Simulation summary

compound, symmetry, case, functional, result, observed
Au2Pd, No. 12, -, HSE, lowest ω_opt(Γ) (< 0 if imaginary) 78.97 1/cm, -
Bi2S2Te, C2/m, "+1.5% uniaxial strain along [100], other dimensions held", r2SCAN+D3(BJ), lowest ω_opt(Γ) (< 0 if imaginary) 42.78 1/cm, -
Mg2YPd2, I4/mmm, -, GGA-PBEsol, lowest ω_opt(Γ) (< 0 if imaginary) 94.07 1/cm, -
Al3N2P, No. 44, -1.6% (001) biaxial strain, GGA-PBEsol, lowest ω_opt(Γ) (< 0 if imaginary) 170.7 1/cm, -
AuRb3C4N4, No. 161, lattice parameters set to K3AuC4N4 values, r²SCAN, lowest ω_opt(Γ) (< 0 if imaginary) 28.59 1/cm; mean electronic dielectric constant ε_∞ 2.708; polarization-averaged long-wavelength refractive index 1.646; optical birefringence (extraordinary minus ordinary) -0.016, -
α-V2O5, Pmmn, -3% biaxial strain in the (100) plane, r²SCAN, lowest ω_opt(Γ) (< 0 if imaginary) 56.67 1/cm; mean electronic dielectric constant ε_∞ 5.222; polarization-averaged long-wavelength refractive index 2.285, "unstrained V2O5 (Pmmn): electronic permittivity 4, refractive index 2.42"
LuBaF5, No. 123, -, PET-MAD-S 1.6 (machine-learned potential), lowest ω_opt(Γ) (< 0 if imaginary) 82.66 1/cm, -
Cr3VB2, No. 42, -0.8% uniaxial strain parallel to [001], r²SCAN, lowest ω_opt(Γ) (< 0 if imaginary) -168.6 1/cm, -